Calculated properties

Calculations on the point defect Si_Ge in Mg₃ZnGe₂O₈ (R-3m, no. 166) (1-in-4 replacement) with PBEsol yield a ΔE_sub of -2.9 eV.
Calculations on the (10-14) surface of rhombohedral CoZrF6 (R-3) (ending in half a plane of F over half a plane of F and CoZrF2, from the bulk band edges) with r2SCAN+U yield an E_vac − E_CBM of 4.4 eV.
With r2SCAN+rVV10, we obtain for C₈H₁₂FNO₄S (P-1, no. 2) an elastic constant C24 of 0.1 GPa, an elastic constant C25 of 0.3 GPa, an elastic constant C26 of 1.8 GPa, an elastic constant C34 of -3.6 GPa, an elastic constant C35 of -3.0 GPa and an elastic constant C36 of 2.6 GPa.
Calculations on Au3Pd2In (P-6m2) with MS-PBEl yield a formation energy from the elements of -0.1 eV/atom.
With HSE06+SOC, we obtain for electrons in LiH2AsO4 (Pna21) a peak thermoelectric power factor per relaxation time at room temperature of 3.1 ×10¹⁰ W/(m K² s), a peak thermoelectric power factor per relaxation time at 600 K of 8.6 ×10¹⁰ W/(m K² s) and a peak thermoelectric power factor per relaxation time at 900 K of 16 ×10¹⁰ W/(m K² s).
With r2SCAN, we obtain for BiPdSbO₆ (P-31c, no. 163) (T/K = 300) a lattice thermal conductivity of 7.0 W/m·K, an isotopically pure lattice thermal conductivity of 7.1 W/m·K, a lattice thermal conductivity at a grain size of 100 nm of 5.0 W/m·K, a lattice thermal diffusivity (D_lat) of 2.9 mm²/s, an isochoric volumetric heat capacity of 2.39 MJ/(m³ K) and a heat-capacity-weighted anharmonic phonon linewidth as a percentage of frequency of 1.0.
With r2SCAN, we obtain for K₅AmO₆ (C2/m, no. 12) a ΔE_hull of 0.0 meV per atom, a cohesive energy per atom of 3.82 eV/atom, a calculated density of 4.16 g/cm³ and a ΔHf (incl. SOC) of -1.939 eV/atom.
Calculations on mobile holes (h⁺) in Ag₂SnTeS₂ (Cmc2₁, no. 36) with r2SCAN+SOC (remark: The undoped crystal's own electrons and holes change the coefficient by 10 μV/K or more up to 10¹⁸ per cm³ at 600 K and up to 10¹⁹ at 900 K, and the second set's often at heavier doping and lower temperature too. Those values, of which some even have their sign reversed, hang on the gap, and on giving electrons and holes the same relaxation time. r2SCAN usually makes a gap too narrow. HSE06 gives these bands a gap of 1.06 eV) yield a thermoelectric power (TEP) at room temperature with doping of 1e+18 per cubic centimetre of 540 uV/K, a thermoelectric power (TEP) at room temperature with doping of 1e+19 per cubic centimetre of 346 uV/K, a thermoelectric power (TEP) at room temperature with doping of 1e+20 per cubic centimetre of 170 uV/K and a thermoelectric power (TEP) at room temperature with doping of 1e+21 per cubic centimetre of 63 uV/K.
Calculations on KSr₂YBr₈ (P2/m, no. 10) with r2SCAN+rVV10 shifted to the HSE06 gap yield a direct-transition absorption onset at α = 1 × 10⁴ cm⁻¹ of 5.39 eV, a calculated offset of the absorption onset above the band gap of 0.05 eV, a direct-transition absorption onset at α = 10 × 10⁴ cm⁻¹ of 5.68 eV, an α at 589 nm (direct transitions only) of 0.00 per μm and an ideal solar cell efficiency for a 0.5 μm thick absorber with direct absorption only of 0.0 %.
With r2SCAN+rVV10, we obtain for I4/mmm Pt2Si(100) on F-43m GaSb(100) (remark: this method failed a lab check: work of separation) a work of separation (WoS) of 1.73 J/m².
Calculations on ScZn₂GaAl (Imm2, no. 44) with r2SCAN yield a frequency of the lowest Γ-point optical mode (negative values denote imaginary frequencies) of 99.31 1/cm.
With r2SCAN, we obtain for YZr₆Sn₄ (R-3m, no. 166) an interband ε2 at 3 eV of 13 and an interband ε2 at 5 eV of 11.